Computed values

compound, functional, remark, effective metal work function [eV]
"crystalline HfAlC₂/a-HfO₂ interface, with 2 interfacial O atoms per nm²", r2SCAN, a learned potential made the glass; this method failed its lab check, 3.448